First-principles data

At the r2SCAN+D4 level, Cl₉SbTe (No. 173) shows a net moment of 0.00 μB/formula unit.
According to r²SCAN, K₂MoRbSe₄ (No. 121) (remark: another spin order may be lower) has a net moment of 1.00 μB/formula unit.
At the LDA level, CoPtZnZr (No. 216) (remark: other calculations of this phase find no net moment) shows a net moment of 0.71 μB/formula unit.
According to HSE06, Li4MoO5 (P-1) has a net moment of 0.00 μB/formula unit.
According to LDA, Mo2Ag2NiAl3 (P4mm) (remark: another spin order may be lower) has a net moment of 0.54 μB/formula unit.
According to r²SCAN, F₁₀K₃N₆P₅ (No. 148) has a net moment of 0.00 μB/formula unit.
At the r²SCAN level, CoCuMg (No. 74) shows a net moment of 0.00 μB/formula unit.
At the GGA-PBEsol level, AlCo₂O₄ (No. 227) (remark: another spin order may be lower) shows a net moment of 7.00 μB/formula unit.
According to r2SCAN+rVV10, CTa₂Zr (No. 65) has a net moment of 0.00 μB/formula unit.
According to r²SCAN, Bi₂Sc₅ (No. 63) has a net moment of 0.68 μB/formula unit.
According to r²SCAN, CoN₄VW (No. 51) has a net moment of 2.0 μB/formula unit.
According to r²SCAN, CAS2 (No. 102) has a net moment of 0.00 μB/formula unit.
According to r2SCAN+U, BaCu₂O₄ (No. 65) has a net moment of 0.00 μB/formula unit.
At the r²SCAN level, Ir₁₅Mo₅Os₄ (No. 164) shows a net moment of 0.00 μB/formula unit.
At the r2SCAN+rVV10 level, Bi₃Ca₆O₂ (No. 139) shows a net moment of 0.00 μB/formula unit.
At the r2SCAN+rVV10 level, ClGe₂SY₂ (No. 129) shows a net moment of 0.00 μB/formula unit.
According to r2SCAN+rVV10, NbRb₃S₃Te (No. 26) has a net moment of 0.00 μB/formula unit.
At the r²SCAN level, As₄GeHf₃O₁₈ (No. 8) shows a net moment of 0.00 μB/formula unit.
According to GGA-PBE, MgCo2O3 (Cmc21) (remark: other calculations of this phase find no net moment) has a net moment of 6.00 μB/formula unit.
According to r2SCAN+rVV10, germanium disulfide (No. 137) has a net moment of 0.00 μB/formula unit.
According to r²SCAN, Bi₂RuSc₃Zr₃ (No. 189) has a net moment of 1.75 μB/formula unit.
At the r2SCANh level, O₄PtTi (No. 65) shows a net moment of 0.00 μB/formula unit.
According to GGA-PBEsol, CCr₂GeLaSi (No. 99) (remark: another spin order may be lower) has a net moment of 0.55 μB/formula unit.
At the r²SCAN level, CsF₅ (No. 44) shows a net moment of 0.00 μB/formula unit.
At the r²SCAN level, Al₂Cu₂P₈Si₃Ti (No. 81) shows a net moment of 0.00 μB/formula unit.
At the r2SCAN+rVV10 level, MgTe₈Zn₇ (No. 216) shows a net moment of 0.00 μB/formula unit.
According to HSE06, chalcopyrite BeGeP₂ has a net moment of 0.00 μB/formula unit.
At the r²SCAN level, Ge₃Nb₂Ti₃ (No. 12) shows a net moment of 0.00 μB/formula unit.
According to r²SCAN, Bi6SeO12 (R-3) has a net moment of 0.00 μB/formula unit.
At the GGA-PBE level, LuMo₂Si₂ (No. 139) shows a net moment of 0.00 μB/formula unit.
At the SCAN level, SrMn2C2 (I4/mmm) (remark: other calculations of this phase find no net moment) shows a net moment of 4.11 μB/formula unit.
According to AM05, Fe₂Mn₂Ni₃Pd (No. 47) (remark: another spin order may be lower) has a net moment of 14.64 μB/formula unit.